| Compound | Space group | Case | Functional | Result |
|---|---|---|---|---|
| orthorhombic Cr1 Nb1 V1 | Imma | - | DFT (r2SCAN) | Cr–Cr nearest-neighbor distance 2.46 Å; nearest-neighbour V–Cr distance 2.48 Å; nearest-neighbour Nb–Cr distance 2.89 Å |
| Zn2GeSe4 | I-42m | - | DFT (r2SCAN) | shear modulus 23.8 GPa; Young's modulus (Y) 59.7 GPa; ν 0.26; mass density 5.02 g/cm³; hydrostatic bulk modulus 40.4 GPa; A<sub>U</sub> 1.1 |
| tetragonal Cr1 V8 | I4/mmm | (1 1 0) face | DFT (r2SCAN) | electron work function 4.80 eV |
| monoclinic C4 Fe3 K1 O12 | C2 | - | r2SCAN+U shifted to the HSE06 gap | real part of the refractive index at 589 nm with the electric field 43° off the a axis 1.78; refractive index (589 nm, 23° from c) 1.85; n<sub>b</sub>(589 nm) 1.97 |
| NaLa2TaO6 | P21/c | +2.25% shear strain between [010] and [100] | DFT (r2SCAN) | softest optical mode frequency at q = 0 (negative if unstable) 61.43 cm^-1 |
| monoclinic Fe1 Li1 O3 Zn1 | C2 | - | DFT (LDA) | largest local magnetic moment (spin contribution) 3.722 Bohr magnetons |
| CaYRh2 | P4/mmm | - | DFT-PBEsol | softest optical mode frequency at q = 0 (negative if unstable) 113.2 cm^-1; basal-plane ρ<sub>e</sub>-ph at 300 K 4.180 uOhm cm; 300 K lattice-scattering resistivity along c 4.218 uOhm cm; electron-phonon mass enhancement parameter λ 0.115; electron mean free path (EMFP) at 300 K 31.06 nm |
| tetragonal Ca2 N1 Pt1 Ru1 | P4/mmm | - | DFT (r2SCAN) | real relative permittivity (n² − k²) at 633 nm -11; imaginary part of the dielectric function at 633 nm 8.0 |